Simulation summary

tetragonal InRu3Sc4 (space group P4/mmm) by r2SCAN -> cell volume V 142.6 Å³, number of formula units Z 1, volume per atom 17.82 Å³
rhombohedral Cs4F12Mn3Sr (space group R-3m) by PBE+U -> cell volume V (hexagonal axes, 60 atoms) 1195 Å³, volume per atom 19.92 Å³
trigonal Al4AsGa2N5 (space group P3m1) by PET-OMat-S (machine-learned potential) -> cell volume V (Z = 1) 149.4 Å³
tetragonal Ag3CoTi4 (space group P4/mmm) by HSE06 -> cell volume V (Z = 1) 131.6 Å³